{"formula": "rhombohedral Ra3Cu2H8", "sg": "R-3m", "xc": "r2SCAN meta-GGA", "electron mass (in the ab plane) [m_e]": 0.67, "electron mass (along c) [m_e]": 0.42}
{"formula": "monoclinic MgMn2V4O12", "sg": "C2", "xc": "r2SCAN+U", "electron mass (at 18° from [101]) [m_e]": 7.6, "electron mass (at 19° from [10−1]) [m_e]": 12}
{"formula": "monoclinic Rb2NaTlCl6", "sg": "P2_1/c", "xc": "r2SCAN+rVV10", "electron mass (at 3° from a) [m_e]": 0.85, "electron mass (across that direction) [m_e]": 0.72}
{"formula": "orthorhombic aluminium tantalate", "sg": "Pbcn", "xc": "r2SCAN meta-GGA", "electron mass (along c) [m_e]": 0.79, "electron mass (along a) [m_e]": 1.3, "electron mass (along b) [m_e]": 1.6}
{"formula": "Li2YAsO", "sg": "P4/mmm", "xc": "r2SCAN meta-GGA", "electron mass (in the ab plane) [m_e]": 0.053, "electron mass (along c) [m_e]": 10}
{"formula": "9R-barium metasilicate", "xc": "r2SCAN meta-GGA", "electron mass (in the ab plane) [m_e]": 0.37, "electron mass (along c) [m_e]": 0.71}
{"formula": "MgHgZn2Se4", "sg": "I-42m", "xc": "r2SCAN+rVV10", "electron mass (in the ab plane) [m_e]": 0.14, "electron mass (along c) [m_e]": 0.15}
{"formula": "rhombohedral Li4Sc3SbS8", "sg": "R-3m", "xc": "r2SCAN meta-GGA", "electron mass (in the ab plane) [m_e]": 0.74, "electron mass (along c) [m_e]": 1.1}